Computed values

Crystal	Space group	System	Functional	Remark	Result	lab value
C13H11AgClN3	P-1	-	r2SCAN+rVV10	-	volume 10.3 Å³ per atom	-
Y3Ge5 on AlSb(001)	-	-	r2SCAN with HSE06 band edges	this method failed a lab check: a barrier's change between two contacts on one III–V crystal; this method failed a lab check: a barrier's change between two nitrides or other such compounds on Si or Ge	electron barrier 0.98 eV; hole barrier 0.60 eV	-
yttrium indium selenide (Y5InSe4)	I4/m, No. 87	-	r2SCAN+rVV10	-	net magnetic moment 0.00 μB per atom	-
MoB/Ge (111)	-	-	r2SCAN with HSE06 band edges	this method failed its lab check	electron barrier 0.67 eV; hole barrier -0.02 eV	-
La-Pt-Ag-In compound La4PtAg2In	R-3m, No. 166	-	r2SCAN meta-GGA	-	states at the Fermi level 0.72 per eV per atom	-
MgNiGe3As4	P1	-	r2SCAN+rVV10	-	net magnetic moment 0.00 μB per atom	-
samarium gold antimonide (Sm3Au3Sb4)	I-43d, No. 220	-	r2SCAN+rVV10 and r2SCAN	-	largest longitudinal e 0.80 C/m²; largest longitudinal d 8.3 pC/N; largest shear d 14.5 pC/N; size of hydrostatic d 0.0 pC/N; largest longitudinal g 31.3 mV m/N; largest thickness coupling k2 1.6 %	-
monoclinic Nb6C5 (110) grown on tetragonal BaO2 (110)	-	-	r2SCAN+rVV10	-	shortest distance across 1.81 Å; interface dipole 1.21 eV	-
VCd3	Pm-3m	-1.5% uniaxial strain along [110]	DFT (PBEsol)	not the ground state; doubtful: the cells may be in different spin or electronic states, so their differences needn't come from the stated change	density of states within about 0.2 eV of the Fermi level 0.645 states/eV per atom; mean Fermi velocity 3.017 10⁵ m/s; largest spin moment on one atom 0.000 μB; energy relative to the unstrained cell -12.06 meV/atom; uniaxial stress, positive in tension -0.883 GPa	-
Ba2YPuO6	I4/m	-	r2SCAN+U	-	electrons per atom (filled shells, Pu 5f) 4.6; band centre from the valence band top (filled shells, Pu 5f) -1.52 eV; electrons per atom (filled shells, O 2p) 4.9; band centre from the valence band top (filled shells, O 2p) -1.99 eV	-
6H-rubidium trifluorozincate	-	-	r2SCAN meta-GGA	-	electron Frohlich coupling 3.66; electron polaron binding 164 meV; electron polaron mass 1.1 m_e; mean longitudinal polar phonon 43 meV	-
K2MgZrSe2S2	P2/m, No. 10	-	PET-MAD-S 1.6 (machine-learned potential)	-	volume 24.6 Å³ per atom	-
SbGa4PAs4	R3m	at 2 GPa	r2SCAN meta-GGA	-	density of states within about 0.2 eV of the Fermi level 0.328 states/eV per atom	-
Cu3TaTe4	P-43m	-	r2SCAN+rVV10	-	calculated least direct gap 1.75 eV	-
La-Ga-Bi compound LaGaBi2	P6/mmm, No. 191	point defect Ge_Bi (next to 4 Bi and 4 La), 1 in 24	HSE06 hybrid DFT	-	density of states within about 0.4 eV of the Fermi level 0.254 states/eV per atom	-
rhombohedral Bi2Se3	R-3m	-	HSE06 + SOC	-	undoped conductivity over relaxation time (a, 300 K) 0.084 ×10¹⁸ per Ω m s; undoped conductivity over relaxation time (a, 600 K) 0.70 ×10¹⁸ per Ω m s; undoped conductivity over relaxation time (a, 900 K) 2.2 ×10¹⁸ per Ω m s; undoped conductivity over relaxation time (c, 300 K) 0.026 ×10¹⁸ per Ω m s; undoped conductivity over relaxation time (c, 600 K) 0.18 ×10¹⁸ per Ω m s; undoped conductivity over relaxation time (c, 900 K) 0.52 ×10¹⁸ per Ω m s	-
Mg-Fe-Cu compound MgFeCu2	R3m, No. 160	-	r2SCAN meta-GGA	the magnetic order is undecided	largest atomic moment 2.78 μB; magnetisation 0.00 T; size of the spin polarisation at Fermi level 0.00 %; lead of parallel spins over the best other order -1 meV per magnetic atom	-
Hg2P2O7·2H2O	P-1, No. 2	point defect C_O, site 2i at 0.16 0.76 0.02, in equilibrium with the phases into which the crystal would decompose	r2SCAN with HSE06 band edges	-	formation energy with Fermi level at valence band top (charge +2) 3.98 eV; formation energy with Fermi level at valence band top (charge +1) 5.67 eV; formation energy with Fermi level at valence band top (charge 0) 7.43 eV; formation energy with Fermi level at valence band top (charge -1) 10.26 eV; formation energy with Fermi level at valence band top (charge -2) 12.61 eV	-
Y-Au-Al compound Y3AuAl2	P4/mmm, No. 123	-	r2SCAN meta-GGA	-	electrons per atom (filled shells, Y 4d) 2.2; band centre from the Fermi level (filled shells, Y 4d) -2.26 eV; electrons per atom (filled shells, Au 5d) 9.6; band centre from the Fermi level (filled shells, Au 5d) -5.08 eV; electrons per atom (filled shells, Al 3p) 2.3; band centre from the Fermi level (filled shells, Al 3p) -2.08 eV	-
MgRuB	Fddd	-	r2SCAN meta-GGA	-	mean interband ε2 from 800 to 2500 nm 25	-
C22H30N4O2	P-1, No. 2	-	r2SCAN+rVV10	-	mean electron effective mass 1.40 electron masses	-
cesium iridium zinc hydride (CsIrZnH6)	P312, No. 149	-	r2SCAN meta-GGA	-	electron mass (in the ab plane) 1.1 m_e; electron mass (along c) 1.5 m_e	-
monoclinic hafnium dioxide	P2_1/c, No. 14	(La_Hf + Ba_Hf) complex	r2SCAN meta-GGA	the host may rearrange around Ba_Hf–La_Hf(-1)	metastable transition level above valence band (-1/-2) 0.92 eV	-
rubidium thallium copper fluoride (Rb2TlCu2F7)	I4/mmm, No. 139	-	r2SCAN meta-GGA	-	nearest neighbours (Cu–F) 1.92 Å; nearest neighbours (Rb–F) 2.82 Å; nearest neighbours (Tl–F) 2.88 Å	-
jadeite (NaAlSi2O6)	C2/c	at 300 K	r2SCAN meta-GGA	-	lattice thermal conductivity 8.8 W/(m K); isotopically pure lattice thermal conductivity 8.8 W/(m K); lattice thermal conductivity in 100 nm grains 6.2 W/(m K); lattice thermal diffusivity 3.3 mm²/s; isochoric heat capacity 2.64 MJ/(m³ K); heat capacity weighted anharmonic linewidth percent of frequency 1.4	thermal conductivity 5.6 W/(m K) (jadeite, 298 K, average of literature measurements, mostly 20-35 C)
yttrium magnesium ruthenium silicide (Y2MgRu5Si2)	P4/mbm, No. 127	-	r2SCAN meta-GGA	-	interband ε2 (0.5 eV) 67; interband ε2 (0.75 eV) 50; interband ε2 (1 eV) 25; interband ε2 (1.25 eV) 17; interband ε2 (1.5 eV) 17; interband ε2 (2 eV) 14	-
ordered In0.5Al0.5O	R-3m, No. 166	-	HSE06 + SOC	-	undoped Seebeck coefficient (300 K) 207 μV/K; undoped Seebeck coefficient (600 K) 137 μV/K; undoped Seebeck coefficient (900 K) 96 μV/K	-
Y-Pt-Ga-Sn compound Y2Pt4GaSn3	P-4m2, No. 115	-	r2SCAN meta-GGA	-	resistivity times mean free path along worst axis 26.2 ×10⁻¹⁶ Ω m²	-
Li3IrH6	Pnma	-	r2SCAN meta-GGA	-	electrons per atom (filled shells, Ir 5d) 8.2; band centre from the valence band top (filled shells, Ir 5d) -1.25 eV; electrons per atom (filled shells, H 1s) 1.3; band centre from the valence band top (filled shells, H 1s) -2.58 eV	-
Mg2MnWO6	R3	-	r2SCAN+U	-	mean Bader basin volume (Mg) 4.7 Å³; mean Bader basin volume (Mn) 10.0 Å³; mean Bader basin volume (W) 8.6 Å³; mean Bader basin volume (O) 13.5 Å³	-
Sc2Ni2Cu	Immm	-	r2SCAN meta-GGA	-	unscreened plasma energy of free electrons 3.60 eV; least unscreened plasma energy over polarisations 2.69 eV; lowest plasmon 13.21 eV; sunlight absorbed by an opaque piece 40 %; daylight through a 10 nm film 23 %; width of hyperbolic range 0.00 eV	-
BaNiF6	R-3m	-	r2SCAN meta-GGA	-	volume 13.5 Å³ per atom	-